Crystal; Symmetry; System; Method; Remark; Result
B19 PtV; -; -; DFT (PBEsol); -; elastic Debye temperature 413.1 K
Al4B6O15; R3; Ho on Al's site, site 9b at 0.02 0.77 0.06; r2SCAN with HSE06 band edges; -; "unpaired electrons outside 4f shells (charge +1) 1; unpaired electrons outside 4f shells (charge 0) 0.00; unpaired electrons outside 4f shells (charge -2) 0.00; unpaired electrons outside 4f shells (charge -4) 0.00"
Nb2AuAl; P4/mmm; -; DFT (r2SCAN); -; "reflectance (450 nm) 50 %; reflectance (550 nm) 53 %; reflectance (633 nm) 57 %; reflectance (650 nm) 58 %"
orthorhombic TiBr₂F; No. 71; -; r2SCAN+U+rVV10; -; "elastic constant (C11) 70.2 GPa; elastic constant (C12) 8.6 GPa; elastic constant (C13) 14.6 GPa; elastic constant (C22) 207 GPa; elastic constant (C23) 6.5 GPa; elastic constant (C33) 23.9 GPa"
triclinic AgSe₂Br₆; No. 2; -; r2SCAN+rVV10; -; "energy above hull 35 meV/atom; cohesive energy 2.11 eV/atom; density 4.54 g/cm³"
orthorhombic AlPd₂; No. 62; (001) surface, 15.6 Å film; hybrid DFT (HSE06); doubtful: it includes the strain energy of another functional's geometry; surface energy 1.73 J/m²
monoclinic CuPtLa₂; No. 11; -; DFT (r2SCAN); -; volume 25.2 Å³ per atom
rhombohedral AgZn₃Ba₂; No. 166; -; DFT (r2SCAN); -; "density 6.324 g/cm³; mean distance to the nearest neighbour 3.122 Å; lattice constant a 5.852 Å; lattice constant c 15.37 Å; mean distance from the Zn site to its 6 nearest neighbours 2.974 Å"
Ba3Sc2Bi4; C2/m; (110) surface, 13.8 Å film; hybrid DFT (HSE06); -; "mean distance to the nearest neighbour 3.045 Å; distance between the film's outermost nuclei 12.81 Å; shortest distance between two atoms 2.729 Å"
cubic BaSbO₃; No. 221; at 2 GPa; vdW-DF2; -; volume 16.2 Å³ per atom
rhombohedral Al₃Ga₂N₅; No. 160; at 4 GPa; DFT (r2SCAN); -; "lowest optical phonon at the zone centre (negative if imaginary) 97.84 cm⁻¹; mean lattice thermal conductivity at 300 K 146.3 W/(m K); lattice thermal conductivity across the c axis at 300 K 177.5 W/(m K); mean lattice thermal conductivity at 300 K with a single isotope of each element 157.8 W/(m K)"
Cr2RhTe6; P-31m; -; r2SCAN+rVV10; -; "mean Bader basin volume (Cr) 12.0 Å³; mean Bader basin volume (Rh) 17.5 Å³; mean Bader basin volume (Te) 31.3 Å³"
hexagonal Pd₅Ca; No. 191; -; DFT (r2SCAN); -; "density 8.85 g/cm³; energy above competing phases 8 meV/atom; cohesive energy 4.14 eV/atom; states at Fermi level 0.89 per eV per atom"
monoclinic Ru₅Cr₂; No. 15; 99Ru Mössbauer parameters; DFT (r2SCAN); -; mean isomer shift against Ru metal 0.07 mm/s
monoclinic FeAgBaF₇; No. 9; -; r2SCAN+U; -; elastic constant (C46) 4.6 GPa
orthorhombic TaTlCsSI₅; No. 44; -; r2SCAN+rVV10+SOC; -; hole mass (harmonic mean over directions) 0.777 m_e
tetragonal GaAgLa₆; No. 139; -; DFT (r2SCAN); -; "mean Bader charge (La) 0.48 e; mean Bader charge (Ag) -1.36 e; mean Bader charge (Ga) -1.52 e"
orthorhombic Al₂CS; No. 21; -; hybrid DFT (HSE06); -; calculated band gap 2.10 eV
orthorhombic Mg₂O₃H₃Cl; No. 62; -; r2SCAN + SOC; -; "valence spin splitting 0.00 meV; valence spin splitting coefficient α 0.00 eV Å; conduction spin splitting 0.00 meV; conduction spin splitting coefficient α 0.00 eV Å"
tetragonal Al₂Zn₄TiSc; No. 123; -; PET-OMat-S (machine-learned potential); -; volume 16.1 Å³ per atom
cubic Mn₁₁Si₅; No. 221; -; DFT (r2SCAN); -; "log moment slope with log volume 1.50; hydrostatic bulk modulus 213 GPa"
orthorhombic InRb₂CsAs₂; No. 72; -; r2SCAN+rVV10; -; "energy above hull 27 meV/atom; cohesive energy 2.45 eV/atom; density 4.17 g/cm³"
tetragonal InAg₂BS₄; No. 82; Si(B) defect, in the growth that favours it most; r2SCAN with HSE06 band edges; further charges may be stable; formation energy with Fermi level in mid gap 0.46 eV
orthorhombic TlPr₂; No. 59; -; DFT (r2SCAN); -; "vibrational free energy (50 K) 11 meV/atom; vibrational free energy (100 K) 1 meV/atom; vibrational free energy (200 K) -36 meV/atom; vibrational free energy (298 K) -85 meV/atom; vibrational free energy (600 K) -281 meV/atom; vibrational free energy (1000 K) -600 meV/atom"